Computed values

KSrVO4 [Pnma] was studied in r²SCAN, where its E_hull equals 0.0 meV atom⁻¹, its cohesive energy per atom equals 5.55 eV/atom and its crystallographic density Dx equals 3.72 g/cc.

Li2OsBr6 [P-31m] was studied in r2SCAN+rVV10, where its E_hull equals 3 meV atom⁻¹, its cohesive energy per atom equals 3.19 eV/atom, its crystallographic density Dx equals 5.02 g/cc and its energy of formation including the spin-orbit interaction equals -0.896 eV/atom.

W3TeO12 [P1] was studied in r²SCAN, where its E_hull equals 15 meV atom⁻¹, its cohesive energy per atom equals 5.72 eV/atom, its crystallographic density Dx equals 7.16 g/cc and its energy of formation including the spin-orbit interaction equals -1.937 eV/atom.

Cs2K2TiO4 [I-42m] was studied in r2SCAN+rVV10, where its E_hull equals 76 meV atom⁻¹, its cohesive energy per atom equals 4.41 eV/atom and its crystallographic density Dx equals 3.28 g/cc.

Ba5AlRu2O11 [Pnma] was studied in r²SCAN, where its E_hull equals 0.0 meV atom⁻¹, its cohesive energy per atom equals 5.57 eV/atom and its crystallographic density Dx equals 6.01 g/cc.

Within r2SCAN+rVV10, RbAg2VS4 [Ama2] is found to have an E_hull of 13 meV atom⁻¹, a cohesive energy per atom of 3.84 eV/atom and a crystallographic density Dx of 3.93 g/cc.

Within r²SCAN, LiLaSiO4 [P21/c] is found to have an E_hull of 22 meV atom⁻¹, a cohesive energy per atom of 6.29 eV/atom and a crystallographic density Dx of 4.21 g/cc.

Within r2SCAN+rVV10, C24H30N4O6P2 [P-1] is found to have an E_hull of 158 meV atom⁻¹, a cohesive energy per atom of 4.86 eV/atom and a crystallographic density Dx of 1.54 g/cc.

Within r2SCAN+rVV10, EuGeS3 [P-1] is found to have an E_hull of 6 meV atom⁻¹, a cohesive energy per atom of 4.39 eV/atom and a crystallographic density Dx of 4.34 g/cc. Measurements on it find a density of 4.22 g/cm³ (triclinic, directly measured).

Within r2SCAN+rVV10, Rb2AuTaS4 [Fddd] is found to have an E_hull of 41 meV atom⁻¹, a cohesive energy per atom of 4.40 eV/atom, a crystallographic density Dx of 4.93 g/cc and an energy of formation including the spin-orbit interaction of -1.134 eV/atom.

Within r2SCAN+rVV10, RaLa2ZnS5 [I4/mcm] is found to have an E_hull of 0.0 meV atom⁻¹, a cohesive energy per atom of 5.21 eV/atom, a crystallographic density Dx of 5.51 g/cc and an energy of formation including the spin-orbit interaction of -2.191 eV/atom.

Within r²SCAN, Ag8GeS6 [Pmn21] is found to have an E_hull of 0.0 meV atom⁻¹, a cohesive energy per atom of 3.20 eV/atom and a crystallographic density Dx of 6.19 g/cc. In the lab, Ag8GeS6 (argyrodite, Pna21) shows a density of 6.32 g/cm³.

Cu2(HF)2(HF2)F2 [C2/c] was studied in r²SCAN, where its E_hull equals 62 meV atom⁻¹, its cohesive energy per atom equals 3.41 eV/atom and its crystallographic density Dx equals 3.16 g/cc.

Fr3Ni2F7 [I4/mmm] was studied in r2SCAN+U, where its E_hull equals 51 meV atom⁻¹, its crystallographic density Dx equals 7.13 g/cc and its energy of formation including the spin-orbit interaction equals -2.586 eV/atom.

Within r2SCAN+rVV10, Rb2SeI4 [I4/mmm] is found to have an E_hull of 44 meV atom⁻¹, a cohesive energy per atom of 2.42 eV/atom, a crystallographic density Dx of 4.01 g/cc and an energy of formation including the spin-orbit interaction of -0.953 eV/atom.

KMn5S8 [P-1] was studied in r²SCAN, where its E_hull equals 15 meV atom⁻¹, its cohesive energy per atom equals 3.89 eV/atom and its crystallographic density Dx equals 3.45 g/cc.

Sb2O3 [C2/m] was studied in r2SCAN+rVV10, where its E_hull equals 36 meV atom⁻¹, its cohesive energy per atom equals 4.24 eV/atom, its crystallographic density Dx equals 5.59 g/cc and its energy of formation including the spin-orbit interaction equals -1.399 eV/atom. Experimentally, Sb2O3 (phase not stated) has a cohesive energy of 4.14 eV per atom (heats of formation) and a formation enthalpy of -165.4 kcal/mol (291 K). Experimentally, Sb2O3 (valentinite, Pccn) has a density of 5.76 g/cm³ (298 K).

Within r2SCAN+rVV10, AlAsS4 [I-4] is found to have an E_hull of 80 meV atom⁻¹, a cohesive energy per atom of 3.70 eV/atom and a crystallographic density Dx of 2.73 g/cc.

Within r²SCAN, IrPTe [P21/c] is found to have an E_hull of 0.0 meV atom⁻¹, a cohesive energy per atom of 4.85 eV/atom, a crystallographic density Dx of 10.05 g/cc and an energy of formation including the spin-orbit interaction of -0.574 eV/atom.

Within r2SCAN+U+rVV10, Cs2CuCdCl6 [I4/mmm] is found to have an E_hull of 17 meV atom⁻¹ and a crystallographic density Dx of 4.05 g/cc.

Within r2SCAN+rVV10, CuAu-ordered InAlAs2 [P-4m2] is found to have an E_hull of 12 meV atom⁻¹, a cohesive energy per atom of 3.60 eV/atom and a crystallographic density Dx of 4.80 g/cc.

CoSn2V3(PO4)6 [P1] was studied in r2SCAN+U, where its E_hull equals 76 meV atom⁻¹, its crystallographic density Dx equals 3.71 g/cc and its energy of formation including the spin-orbit interaction equals -2.316 eV/atom.

Ag6CuF12 [P-1] was studied in r2SCAN+U, where its E_hull equals 21 meV atom⁻¹ and its crystallographic density Dx equals 5.78 g/cc.

CaTmInCl6 [P-31c] was studied in r2SCAN+rVV10 (remark: 4f levels left out), where its E_hull equals 26 meV atom⁻¹ and its crystallographic density Dx equals 3.26 g/cc.

Within r2SCAN+rVV10, C10H12O3 [P-1] is found to have an E_hull of 156 meV atom⁻¹, a cohesive energy per atom of 4.85 eV/atom and a crystallographic density Dx of 1.37 g/cc.

La3AcCu2O8 [P4mm] was studied in r²SCAN, where its E_hull equals 11 meV atom⁻¹, its cohesive energy per atom equals 6.13 eV/atom, its crystallographic density Dx equals 7.25 g/cc and its energy of formation including the spin-orbit interaction equals -2.852 eV/atom.

CrHfSnO6 [P-31c] was studied in r2SCAN+U, where its E_hull equals 147 meV atom⁻¹, its crystallographic density Dx equals 7.37 g/cc and its energy of formation including the spin-orbit interaction equals -2.498 eV/atom.

PuH2CP2O6 [C2/m] was studied in r²SCAN, where its E_hull equals 67 meV atom⁻¹, its cohesive energy per atom equals 5.34 eV/atom, its crystallographic density Dx equals 4.92 g/cc and its energy of formation including the spin-orbit interaction equals -2.069 eV/atom.

CsTlO2 [R-3m] was studied in r²SCAN, where its E_hull equals 26 meV atom⁻¹, its cohesive energy per atom equals 3.16 eV/atom, its crystallographic density Dx equals 8.37 g/cc and its energy of formation including the spin-orbit interaction equals -1.025 eV/atom.

Within r2SCAN+rVV10, C16H13Cl2FN2OS [P-1] is found to have an E_hull of 318 meV atom⁻¹, a cohesive energy per atom of 4.92 eV/atom and a crystallographic density Dx of 1.60 g/cc.

RbMgAsS3 [P21/m] was studied in r2SCAN+rVV10, where its E_hull equals 114 meV atom⁻¹, its cohesive energy per atom equals 3.46 eV/atom and its crystallographic density Dx equals 2.96 g/cc.

CsK2InO3 [C2/m] was studied in r²SCAN, where its E_hull equals 25 meV atom⁻¹, its cohesive energy per atom equals 3.44 eV/atom and its crystallographic density Dx equals 4.07 g/cc.